Computed values

When Heusler MgNi2In is calculated with DFT (r2SCAN), the formation energy per atom is -0.18 eV per atom.
When U3CrSb5 (P63/mcm, hexagonal) is calculated with DFT (r2SCAN), the n(U 6d) per atom summed over filled states is 2.6, the n(U 5f) per atom summed over filled states is 3.1, the centroid of the occupied U 5f PDOS (EF = 0) is -0.74 eV, the n(Cr 3d) per atom summed over filled states is 5.0, the centroid of the occupied Cr 3d PDOS (EF = 0) is -1.97 eV and the n(Sb 5s) per atom summed over filled states is 1.5.
When LiIr2Ge2 (I4/mmm, tetragonal) is calculated with DFT (r2SCAN), the volume is 17.0 Å³ per atom.
When C (Fmmm, orthorhombic) is calculated with hybrid DFT (HSE06), the calculated VBM–CBM gap is 0.00 eV. When C (diamond, Fd-3m) is measured, the band gap is 5.5 eV (bulk).
When K2N2Se (C2/c, monoclinic) is calculated with hybrid DFT (HSE06), the calculated smallest direct gap is 2.86 eV and the calculated Eg^SOC is 2.70 eV.
We ran DFT (r2SCAN) on Li (Im-3m, cubic) (-2.4% uniaxial strain along [001]) and found that its calculated VBM–CBM gap is 0.00 eV. As measured, unstrained Li (bcc, Im-3m) has a band gap of 0 eV (a metal, no gap).
We ran r2SCAN+rVV10 on Fm-3m HgF2(111) on P63/mmc ScAl3C3(0001) and found that its interface separation energy is 3.36 J/m2 and its shortest interfacial contact distance is 2.02 Å.
When Bi2MgSnO6 (P21/c, monoclinic) is calculated with DFT (r2SCAN), the E_hull is 41 meV per atom, the cohesive energy is 4.43 eV per atom, the density ρ is 8.55 g/cm³ and the spin-orbit-corrected formation energy per atom is -1.674 eV per atom.